{"formula": "LaPdBi", "sg": "F-43m", "xc": "r2SCAN shifted to the HSE06 gap + spin-orbit coupling", "α_dir(589 nm) [per μm]": 45, "limiting efficiency of a 0.5-micrometre-thick solar cell based on the direct absorption spectrum [%]": 3.0}
{"formula": "VIrGe", "sg": "F4̄3m", "xc": "r2SCAN shifted to the HSE06 gap", "α_dir(589 nm) [per μm]": 83, "limiting efficiency of a 0.5-micrometre-thick solar cell based on the direct absorption spectrum [%]": 14.9}
{"formula": "BaSrAgBi", "sg": "F4̄3m", "xc": "r2SCAN+rVV10 shifted to the HSE06 gap", "α_dir(589 nm) [per μm]": 23, "limiting efficiency of a 0.5-micrometre-thick solar cell based on the direct absorption spectrum [%]": 1.8}
{"formula": "RbNaBiF₆", "sg": "P3̄1c", "xc": "r2SCAN shifted to the HSE06 gap", "α_dir(589 nm) [per μm]": 0.00}
{"formula": "CsK₂Bi", "sg": "Fm3̄m", "xc": "r2SCAN+rVV10 shifted to the HSE06 gap", "α_dir(589 nm) [per μm]": 19, "limiting efficiency of a 0.5-micrometre-thick solar cell based on the direct absorption spectrum [%]": 30.4}
{"formula": "Li₄MnH₆", "sg": "Im3̄m", "xc": "r2SCAN shifted to the HSE06 gap", "α_dir(589 nm) [per μm]": 0.00, "limiting efficiency of a 0.5-micrometre-thick solar cell based on the direct absorption spectrum [%]": 1.7}
{"formula": "CsZr₆CI₁₄", "sg": "Cmce", "xc": "r2SCAN+rVV10 shifted to the HSE06 gap", "α_dir(589 nm) [per μm]": 17}